C$_{8}$H$_{7}$NO$_{3}$S [P2$_{1}$/m] by r2SCAN+rVV10 => calculated least direct gap slope with log volume 0.85 eV, hydrostatic bulk modulus 10.5 GPa
GaAlF$_{6}$ [R$\bar{3}$] by DFT (r2SCAN) => calculated least direct gap slope with log volume -4.43 eV, hydrostatic bulk modulus 37.8 GPa
AgInAl$_{4}$Se$_{8}$ [C2] by r2SCAN+rVV10 => calculated least direct gap slope with log volume -1.91 eV, hydrostatic bulk modulus 41.1 GPa
Ba(BF$_{4}$)F [Amm2] by DFT (r2SCAN) => calculated least direct gap slope with log volume -5.08 eV, hydrostatic bulk modulus 45.5 GPa
CsZr2(AsO4)3 [R-3c] by DFT (r2SCAN) => calculated least direct gap slope with log volume -4.24 eV, hydrostatic bulk modulus 84.1 GPa
KLiPbS2 [C2/m] by r2SCAN+rVV10 => calculated least direct gap slope with log volume -1.00 eV, hydrostatic bulk modulus 15.2 GPa
AgGaCr4S8 [F-43m] by DFT (r2SCAN) => calculated least direct gap slope with log volume 0.83 eV, log moment slope with log volume 0.41, hydrostatic bulk modulus 90.9 GPa